DFT results

| crystal | symmetry | system | functional | remark | result |
|---|---|---|---|---|---|
| Tutton salt Cs₂Mn(SO₄)₂·6H₂O(010) surface | - | O-terminated, with OH beneath, from the bulk band edges | r²SCAN+U | - | surface ionization energy 5.70 eV |
| Zr2O(AsO4)2 | C2/m | (20-1) surface, ending in O over O and As, from the bulk band edges | DFT-r2SCAN | - | surface ionization energy 8.37 eV |
| B2AsP | P-4m2 | (110) surface, ending in half a plane of B over AsP, from the bulk band edges | DFT-r2SCAN | - | surface ionization energy 4.83 eV |
| ZrGe2O6 | P-31m | (10-11) surface, 12.4 Å film | r²SCAN+rVV10 | - | surface ionization energy 7.40 eV |
| InHg₂Se(110) surface | No. 12 | 3.9 Å film | DFT-PBEsol | - | surface ionization energy 4.63 eV |
| In₄P₃As(11-20) surface | No. 156 | 8.4 Å film | DFT-HSE06 | - | surface ionization energy 5.73 eV |
| TiGeO₄(110) surface | No. 65 | O-terminated, with Ge beneath, from the bulk band edges | DFT-r2SCAN | - | surface ionization energy 8.54 eV |
| tetragonal CaCl₂(100) surface | - | Cl-terminated, with Ca beneath, from the bulk band edges | DFT-HSE06 | - | surface ionization energy 8.86 eV |
| Y₃SbO₇(001) surface | No. 63 | terminated by 2 O, with YSb beneath, from the bulk band edges | DFT-HSE06 | - | surface ionization energy 6.62 eV |
| NbScO₄(110) surface | No. 88 | - | DFT-r2SCAN | - | surface ionization energy 7.54 eV |
| InBe₂SbN₄(010) surface | No. 31 | - | DFT-r2SCAN | - | surface ionization energy 6.36 eV |
| CuAlTeSe | Cc | (110) surface, ending in Se over Al, Se and Al, from the bulk band edges | DFT-HSE06 | - | surface ionization energy 5.73 eV |
| Ga₃ScN₄(11-1) surface | No. 8 | Ga₂N₂-terminated, with ScGaN₂ beneath, from the bulk band edges | DFT-r2SCAN | - | surface ionization energy 6.39 eV |
| FeCuAg₂F₇(11-1) surface | No. 15 | F-terminated, with F and F beneath, from the bulk band edges | r²SCAN+U | - | surface ionization energy 7.28 eV |
| C₃H₁₂NNaO₈P₂(101) surface | No. 2 | terminated by 2 H (out of H₂O), with O, Na, H₂O, H, O (out of H₂O) and H beneath, from the bulk band edges | r²SCAN+rVV10 | - | surface ionization energy 5.90 eV |
| NiPtS2Cl2 | P2/m | (001) surface | r²SCAN+rVV10 | - | surface ionization energy 6.30 eV |
| ScRbF₄(001) surface | No. 59 | - | r²SCAN+rVV10 | - | surface ionization energy 6.47 eV |
| YAgW2O8 | C2/m | (010) surface, ending in Y over 2 O and W, from the bulk band edges | DFT-r2SCAN | - | surface ionization energy 5.22 eV |
| Hg₂Rb₃Cl₂F₅(001) surface | No. 139 | - | DFT-r2SCAN | - | surface ionization energy 6.24 eV |
| AlInZnO₄(001) surface | No. 63 | terminated by a half layer of In, with O beneath, from the bulk band edges | DFT-r2SCAN | - | surface ionization energy 5.95 eV |
| In₂AgSbTe₂(112) surface | No. 119 | InTe-terminated, with AgSb beneath, from the bulk band edges | r²SCAN+rVV10 | - | surface ionization energy 4.88 eV |
| CdCu₂SiTeSe₃(110) surface | No. 8 | terminated by a half layer of Cd, with Te beneath, from the bulk band edges | DFT-HSE06 | - | surface ionization energy 5.17 eV |
| Cr₄GaNiSe₈(111) surface | No. 216 | terminated by a half layer of Cr, with Ga beneath, from the bulk band edges | DFT-HSE06 | - | surface ionization energy 5.24 eV |
| Cu₂SrS₂(100) surface | No. 62 | S-terminated, with 2 Sr beneath, from the bulk band edges | DFT-r2SCAN | - | surface ionization energy 3.59 eV |
| CdCu₂SiSe₄(102) surface | No. 121 | Se-terminated, with Cu₂CdSiSe₂ beneath, from the bulk band edges | DFT-r2SCAN | - | surface ionization energy 5.23 eV |
| Sr2Ti6O13 | C2/m | (100) surface, ending in half a plane of O over Sr, from the bulk band edges | r²SCAN+U | - | surface ionization energy 3.23 eV |
| CdZn3Se4 | P-43m | (100) surface, ending in half a plane of Zn over 2 Se, from the bulk band edges | DFT-HSE06 | - | surface ionization energy 5.99 eV |
| ScGeBiTe4 | - | sheet | vdW-DF2 | doubtful | ionization energy 6.20 eV |
| W₂CuNdO₈(-111) surface | No. 2 | O-terminated, with O beneath, from the bulk band edges | DFT-r2SCAN | 4f levels left out | surface ionization energy 5.81 eV |
| CaC₂(310) surface | No. 139 | CaC₂-terminated, with CaC₂ beneath, from the bulk band edges | DFT-HSE06 | - | surface ionization energy 6.01 eV |
| Ag2InSbS4 | Pmn21 | (010) surface, ending in Ag2S2 over Sb, from the bulk band edges | r²SCAN+rVV10 | - | surface ionization energy 5.85 eV |
| La₄O₄Se₃(100) surface | No. 38 | terminated by a half layer of LaOSe, with LaO beneath, from the bulk band edges | DFT-HSE06 | - | surface ionization energy 4.91 eV |